Computed values

Q: What does HSE06 + spin-orbit coupling give for In0.6875Al0.3125As0.625P0.375/InP on InP(001)?
A: The E_c(second layer) - E_c(first layer) is -0.128 eV, the E_v(first layer) - E_v(second layer) is 0.155 eV, the calculated energy gap of the first layer is 1.358 eV and the calculated energy gap of the second layer is 1.384 eV.

Q: What does HSE06 + spin-orbit coupling give for a GaAs/Al0.875Ga0.125As heterostructure on GaAs(001)?
A: The E_c(second layer) - E_c(first layer) is 0.152 eV, the E_v(first layer) - E_v(second layer) is 0.508 eV, the calculated energy gap of the first layer is 1.304 eV and the calculated energy gap of the second layer is 1.965 eV.